NaTl2IrCl6 in Fm-3m by HSE06 hybrid DFT => computed smallest direct gap 3.14 eV, bandgap calculated with spin–orbit coupling (SOC) 2.89 eV, computed direct gap Eg,dir with spin-orbit coupling included 2.89 eV